Simulation summary

Y3Cu9Al2 (C2/m), neutral Y vacancy (18-fold site), 28-atom cell, from the pure elements by LDA (remark: doubtful: it includes the strain energy of another functional's geometry) -> formation energy E_f 4.30 eV
La2YRh4Sb3 (P-4m2), neutral Y-on-Rh antisite (site 2 of 3), 30-atom cell, from the pure elements by PBEsol -> formation energy E_f 0.47 eV
Sr8AsP5 (I-4), neutral Sr vacancy defect (Vac_Sr) (site 2 of 2), vs. pure elements, 28 atoms/cell by PET-MAD-S 1.6 (machine-learned potential) -> formation energy E_f 4.41 eV
intermetallic CrCoRh6 (P4/mmm), neutral Cr vacancy defect (Vac_Cr), Cr-rich regime by r2SCAN -> formation energy E_f 2.69 eV
intermetallic HfTiFeIr (F-43m), neutral Hf antisite on the Ir site (Hf_Ir), vs. pure elements, 32 atoms/cell by SevenNet-0 (machine-learned potential) -> formation energy E_f 2.90 eV
intermetallic Ba5Sr4Ca4 (P-1), neutral interstitial Ba (Ba_i), vs. pure elements, 26 atoms/cell by r2SCAN+D4 (remark: doubtful: it includes the strain energy of another functional's geometry) -> formation energy E_f 0.72 eV
MgAl2O4 spinel (Fd-3m), neutral O vacancy, O-rich by r2SCAN -> formation energy E_f 7.23 eV
tungsten carbide (W4C3) (R-3m), neutral interstitial C (C_i), carbon-rich, 28 atoms/cell by HSE06 (remark: doubtful: it includes the strain energy of another functional's geometry) -> formation energy E_f 0.24 eV
δ-Pd2Al3 (P-3m1), neutral Pd vacancy defect (Vac_Pd), Pd-rich regime by r2SCAN -> formation energy E_f 2.80 eV
InAsSe3 (R3m), neutral Se vacancy defect (Vac_Se), Se-rich regime by HSE06+D3 -> formation energy E_f 1.36 eV
ZrTe3 (P21/m), neutral Te vacancy, site 2e at 0.07 0.25 0.83, Te-rich by r2SCAN+rVV10 -> formation energy E_f 0.61 eV
Zr3Co (Cmcm), neutral Zr vacancy, site 8f at 0 0.37 0.06, Zr-rich by r2SCAN -> formation energy E_f 2.98 eV
gold indium bismuth antimonide (Au4InBiSb2) (I4/mmm), neutral In antisite on the Bi site (In_Bi), vs. pure elements, 32 atoms/cell by HSE06 (remark: doubtful: it includes the strain energy of another functional's geometry) -> formation energy E_f -0.36 eV
scandium gallium aluminum nitride (ScGaAl6N8) (Pm), neutral N vacancy defect (Vac_N) (site 4 of 8), vs. pure elements, 32 atoms/cell by r2SCAN+rVV10 -> formation energy E_f 4.94 eV
titanium(III) oxide chloride (TiOCl) (Pmmn), neutral O vacancy defect (Vac_O), O-rich regime by r2SCAN+U+rVV10 -> formation energy E_f 6.50 eV
barium monouranate (BaUO4) (Pbcm), neutral F in an interstitial position (F_i), vs. pure elements, 24 atoms/cell by SOGGA11 (remark: doubtful: it includes the strain energy of another functional's geometry) -> formation energy E_f 0.07 eV
CdHgSSe (Cm), neutral Cd-on-Hg antisite (next to 3 S and 1 Se), 32-atom cell, from the pure elements by r2SCAN -> formation energy E_f -1.15 eV
intermetallic ZrAu3 (Pmmn), neutral interstitial Au (Au_i), zirconium-rich, 32 atoms/cell by HSE06 (remark: doubtful: it includes the strain energy of another functional's geometry) -> formation energy E_f 4.62 eV
yttrium tantalum nitride (Y4TaN5) (I4), neutral N vacancy defect (Vac_N), N-rich regime by r2SCAN -> formation energy E_f 3.60 eV
intermetallic Ni6ZnAl8 (R-3), neutral Ni antisite on the Al site (Ni_Al) (6-fold site), vs. pure elements, 60 atoms/cell by PBEsol -> formation energy E_f 1.68 eV
strontium aluminum arsenide (SrAl2As2) (P6_3/mmc), neutral Al vacancy defect (Vac_Al), Al-rich regime by r2SCAN -> formation energy E_f 2.27 eV
hafnium tantalum carbide (HfTa3C4) (Pm-3m), neutral C vacancy defect (Vac_C), Wyck. 1b, frac. coords. 0.5 0.5 0.5, C-rich environment by r2SCAN -> formation energy E_f 0.58 eV
intermetallic Ta7Cr (R-3m), neutral B in an interstitial position (B_i), chromium-rich, 32 atoms/cell by r2SCAN+rVV10 -> formation energy E_f -0.56 eV
intermetallic Ti2ZnAl (P4/mmm), neutral C in an interstitial position (C_i), vs. pure elements, 32 atoms/cell by WC (remark: doubtful: it includes the strain energy of another functional's geometry) -> formation energy E_f -0.71 eV
indium aluminum nitride (In2AlN3) (Cmc2_1), neutral Al vacancy defect (Vac_Al), Al-rich regime by r2SCAN -> formation energy E_f 8.92 eV
Pb8S7Se (Cmmm), neutral interstitial Pb (Pb_i), vs. pure elements, 32 atoms/cell by PBEsol -> formation energy E_f 2.91 eV
TaIr2Cu (I4/mmm), neutral Cu vacancy, 32-atom cell, from the pure elements by PBEsol -> formation energy E_f 1.75 eV
intermetallic Ni5AgIn9 (P31m), neutral In antisite on the Ni site (In_Ni) (next to 8 In and 3 Ni), vs. pure elements, 30 atoms/cell by r2SCAN -> formation energy E_f 1.73 eV
intermetallic Sc3Pd2In3 (P-62m), neutral Pd vacancy defect (Vac_Pd), vs. pure elements, 24 atoms/cell by PBEsol -> formation energy E_f 2.09 eV
intermetallic V3Cr2Al2 (R-3m), neutral Al antisite on the vanadium site (Al_V) (next to 6 Al, 4 Cr and 4 V), vs. pure elements, 28 atoms/cell by r2SCAN (remark: doubtful: it includes the strain energy of another functional's geometry) -> formation energy E_f -0.07 eV
scandium zirconium phosphide (Sc5ZrP6) (C2/m), neutral P vacancy defect (Vac_P) (site 2 of 2), vs. pure elements, 36 atoms/cell by r2SCAN+SOC (remark: doubtful: it includes the strain energy of another functional's geometry) -> formation energy E_f 3.46 eV
ScInGaN3 (C2), neutral N vacancy (site 3 of 3), 36-atom cell, from the pure elements by r2SCAN -> formation energy E_f 3.03 eV